Calculated properties

PaAsTe (P4/nmm) by r2SCAN+rVV10 -> unit cell volume 153.5 Å³, number of formula units Z 2, volume per atom 25.59 Å³
K2Zn3SnP4 (Cm) by DFT-r2SCAN -> unit cell volume 459.2 Å³, number of atoms in the cell 20
ScZnInO4 (R3m) by MACE-MPA-0 (machine-learned potential) -> cell volume (hexagonal axes) 277.4 Å³, number of atoms in the cell 21
Li2Ir2B (P4/mbm) by DFT-r2SCAN -> unit cell volume 131.4 Å³, number of formula units Z 2, volume per atom 13.14 Å³
Ta2NbTiN4 (Pmm2) by r2SCAN+SOC -> cell volume (8 atoms) 84.28 Å³
ordered Cd0.75Hg0.25S (P-43m) by PBEsol+D3(BJ) -> unit cell volume (8 atoms) 192.5 Å³, volume per atom 24.06 Å³
NbTa (Pm-3m) by DFT-PBEsol -> cell volume V 35.14 Å³, number of formula units Z 1
K2BeSiS4 (Fddd) by DFT-r2SCAN -> volume of the conventional unit cell (Z = 8) 1560 Å³
MgSc2Ni (P4/mmm) by BEEF-vdW -> unit cell volume (4 atoms) 79.52 Å³
Ca2Sc2O5 (Ima2) by SevenNet-0 (machine-learned potential) -> volume of the conventional unit cell 503.0 Å³, number of atoms in the cell 36
NiSn2Te3 (Cm) by r2SCAN+rVV10 -> unit cell volume (108 atoms) 2998 Å³, volume per atom 27.76 Å³
Ni7CuIn4 (P-6m2) by MACE-MPA-0 (machine-learned potential) -> volume of the conventional unit cell (Z = 1) 171.3 Å³, volume per atom 14.27 Å³
AlNbO4 (F-43m) by AM05 -> unit cell volume (Z = 4) 568.8 Å³
TiSiO4 (I-4m2) by PET-OMAD-S (machine-learned potential) -> volume of the conventional unit cell (Z = 2) 246.7 Å³
LiCoPtO4 (Imma) by PBE+U -> cell volume 295.7 Å³, number of formula units Z 4
Cs3GeTe3 (C2/c) by r2SCAN+rVV10 -> unit cell volume 2438 Å³, number of atoms in the cell 56, volume per atom 43.53 Å³